Simulation summary

Compound  Symmetry  Functional  Long-wavelength refractive index  ε_inf  Index of refraction at 589 nm  Zero-frequency electronic birefringence Δn(0)  Birefringence at 589 nm  ν_d
C₇H₄N₂F₂  P1̄  r2SCAN+rVV10 shifted to the HSE06 gap  1.71  2.91  1.74  0.452  0.497  27